First-principles data

DFT-r2SCAN gives W2Rh3Zn [No. 123] a colour CIELAB (L*) of 82, a colour CIELAB (a*) of 0.00, a colour CIELAB (b*) of 2 and a colour CIELAB (C*) of 2. DFT-r2SCAN gives HfZrNiP [P21/m] a colour CIELAB (L*) of 71, a colour CIELAB (a*) of 4, a colour CIELAB (b*) of 0.00 and a colour CIELAB (C*) of 4. DFT-r2SCAN gives V2Co3Rh3 [No. 47] a colour CIELAB (L*) of 86, a colour CIELAB (a*) of -1, a colour CIELAB (b*) of 0.00 and a colour CIELAB (C*) of 1. DFT-r2SCAN predicts that Sc2Ni3P4 [P-4m2] has a colour CIELAB (L*) of 75, a colour CIELAB (a*) of -1, a colour CIELAB (b*) of 2 and a colour CIELAB (C*) of 2. DFT-r2SCAN gives ZrZnGe2 [No. 129] a colour CIELAB (L*) of 78, a colour CIELAB (a*) of 2, a colour CIELAB (b*) of 3 and a colour CIELAB (C*) of 3. DFT-r2SCAN predicts that Ba3In2Al2 [No. 12] has a colour CIELAB (L*) of 72, a colour CIELAB (a*) of 2, a colour CIELAB (b*) of -3 and a colour CIELAB (C*) of 4. DFT-r2SCAN gives Co2RhAl8 [No. 71] a colour CIELAB (L*) of 75, a colour CIELAB (a*) of 0.00, a colour CIELAB (b*) of -3 and a colour CIELAB (C*) of 3. DFT-r2SCAN predicts that Bi5Rh2O12 [No. 12] has a colour CIELAB (L*) of 50, a colour CIELAB (a*) of -3, a colour CIELAB (b*) of -8 and a colour CIELAB (C*) of 8. DFT-r2SCAN gives Pd5AgZn6 [No. 65] a colour CIELAB (L*) of 81, a colour CIELAB (a*) of 4, a colour CIELAB (b*) of 13 and a colour CIELAB (C*) of 14. DFT-r2SCAN predicts that PdRhIrS4 [Imma] has a colour CIELAB (L*) of 70, a colour CIELAB (a*) of 2, a colour CIELAB (b*) of -4 and a colour CIELAB (C*) of 5. DFT-r2SCAN gives Sc3Ir [No. 71] a colour CIELAB (L*) of 75, a colour CIELAB (a*) of -1, a colour CIELAB (b*) of 6 and a colour CIELAB (C*) of 6. DFT-r2SCAN gives ordered ScSe0.8S0.2 [No. 87] a colour CIELAB (L*) of 70, a colour CIELAB (a*) of 8, a colour CIELAB (b*) of 46 and a colour CIELAB (C*) of 47.